First-principles data

1. orthorhombic tin oxide (SnO) (Cmcm, orthorhombic), (010) face: r2SCAN+rVV10 surface energy γ 0.15 J m-2
2. tetragonal Sm-Co-Sn compound SmCo4Sn6(310) slab (I-42m, tetragonal): r2SCAN+rVV10 surface energy γ 1.25 J m-2
3. 2H-CuScO2 (P6_3/mmc, hexagonal): r2SCAN meta-GGA Fröhlich polaron constant α of conduction electrons 1.48, polaron binding energy E_pol (electron) 102 meV, polaron mass for electrons 1.4 mₑ, average LO phonon energy 68 meV
4. triclinic potassium rhodium plutonium oxide (K2RhPu3O12) (P1, triclinic): r2SCAN+U saturation magnetization 0.19 T
5. β-Ga2O3 (C2/m, monoclinic), Ca-N pair (Ca_{Ga}–N_{O}): HSE06 hybrid DFT (remark: Ca_Ga–N_O(+1) has rearranged away from the named sites; the host may rearrange around Ca_Ga–N_O(+1)) E(3+/+) - E_VBM 1.18 eV, E_CBM - E(3+/+) 3.01 eV, E(+/−) - E_VBM 2.24 eV, E_CBM - E(+/−) 1.94 eV
6. MgSn2O5 (Cmcm), Al on Sn's site: HSE06 hybrid DFT E(+/0) - E_VBM 1.01 eV, E_CBM - E(+/0) 2.59 eV, E(0/−) - E_VBM 1.38 eV, E_CBM - E(0/−) 2.22 eV
7. trigonal radium bismuth magnesium oxide (Ra3Bi2MgO9) (P-3m1, trigonal): r2SCAN meta-GGA ε_1 at 633 nm 4.5, imaginary part of the dielectric constant at a wavelength of 633 nm 1.7
8. hexagonal beryllium hafnium nitride (Be2HfN2) (P6_3/mmc, hexagonal): G0W0 with spin-orbit coupling theoretical VBM–CBM gap 1.40 eV
9. rhombohedral Mg24PN15(40-41) slab (R-3, rhombohedral): r2SCAN meta-GGA surface energy γ 1.09 J m-2
10. orthorhombic titanium palladium nitride (Ti2PdN) (Cmcm, orthorhombic): r2SCAN meta-GGA ρλ product along the least favorable axis 24.8 ×10⁻¹⁶ Ω m²
11. cubic NbN, dilute Al dopant: r2SCAN meta-GGA (remark: it replaces Nb) solution energy referenced to the solute chemical potential at saturation 0.30 eV, ΔV -4.3 Å³ per solute atom
12. monoclinic IrSbAs (P2_1/c, monoclinic), O incorporated on the As sublattice, defect formation energy minimized over growth conditions: r2SCAN with HSE06 band edges defect formation energy E^f for a mid-gap Fermi level 2.26 eV
13. monoclinic FrRb(O2)2 (C2/m, monoclinic): r2SCAN meta-GGA convex hull distance ΔE_hull 4 meV/atom, density 4.61 g/cm^3, DFT+SOC formation energy -0.909 eV atom⁻¹
14. tetragonal ordered CaGe0.5Si0.5N2 (I-4, tetragonal), C incorporated on the N sublattice: r2SCAN with HSE06 band edges E(3+/2+) - E_VBM 0.87 eV, E_CBM - E(3+/2+) 4.14 eV, E(0/−) - E_VBM 1.90 eV, E_CBM - E(0/−) 3.11 eV
15. arsenopyrite-type FeAsTe, -2% axial strain in the [010] direction: HISS (remark: without LO-TO splitting) top zone-centre optical mode 364 1/cm
16. Sc3MgPd2 (P4/mmm): r2SCAN meta-GGA B_0 80 GPa